Calculated properties

DFT-r2SCAN predicts that Bi1 Rh1 Te1 [Pmn2₁] has a CIELAB lightness L* of 78, a CIE 1976 a* coordinate of 2, a b* of 0.00 and a CIELAB chroma of 2.
DFT-r2SCAN gives C3 N3 Ti8 Zn2 [P3̄m1] a CIELAB lightness L* of 76, a CIE 1976 a* coordinate of 3, a b* of 2 and a CIELAB chroma of 4.